Calculated properties

crystal  symmetry  method  density [g/cm³]  energy above competing phases [meV/atom]  cohesive energy [eV/atom]  states at Fermi level [per eV per atom]
As3CoCuMgZn2  P21/m, #11  r²SCAN+rVV10  6.09  135  3.14  0.26